First-principles data

| Crystal | Space group | Theory | Result |
|---|---|---|---|
| wurtzite lithium chloride | - | r2SCAN meta-GGA | powder SHG coefficient 0.22 pm/V; max. d_SHG (all polarizations parallel) 0.52 pm/V; nonlinear optical Miller delta δM 0.080 pm/V |
| SnMg₂GeP₄ | I4̄, No. 82 | r2SCAN meta-GGA | powder SHG coefficient 50.1 pm/V; max. d_SHG (all polarizations parallel) 68.5 pm/V; nonlinear optical Miller delta δM 0.131 pm/V |
| BiTiSbO6 | P312 | r2SCAN meta-GGA | powder SHG coefficient 2.02 pm/V; max. d_SHG (all polarizations parallel) 2.93 pm/V; nonlinear optical Miller delta δM 0.024 pm/V |
| Ga₂Cu₂SeS₃ | C2, No. 5 | r2SCAN meta-GGA | powder SHG coefficient 20.8 pm/V; max. d_SHG (all polarizations parallel) 35.4 pm/V; nonlinear optical Miller delta δM 0.064 pm/V |
| ferroelectric RDP | - | r2SCAN meta-GGA | powder SHG coefficient 0.39 pm/V; max. d_SHG (all polarizations parallel) 0.65 pm/V; nonlinear optical Miller delta δM 0.204 pm/V |
| barium magnesium tetrafluoride | Cmc2₁, No. 36 | r2SCAN meta-GGA | powder SHG coefficient 0.04 pm/V; max. d_SHG (all polarizations parallel) 0.07 pm/V; nonlinear optical Miller delta δM 0.021 pm/V |
| benitoite-type TiBaGe₃O₉ | - | r2SCAN meta-GGA | powder SHG coefficient 0.11 pm/V; max. d_SHG (all polarizations parallel) 0.15 pm/V; nonlinear optical Miller delta δM 0.007 pm/V |
| Zn₄P₆N₁₂S | I4̄3m, No. 217 | r2SCAN meta-GGA | powder SHG coefficient 2.56 pm/V; max. d_SHG (all polarizations parallel) 3.49 pm/V; optical refractive index 2.055; nonlinear optical Miller delta δM 0.076 pm/V |
| BiMg₂SrSb | P3m1, No. 156 | r2SCAN meta-GGA | powder SHG coefficient 9.26 pm/V; max. d_SHG (all polarizations parallel) 17.6 pm/V; nonlinear optical Miller delta δM 0.016 pm/V |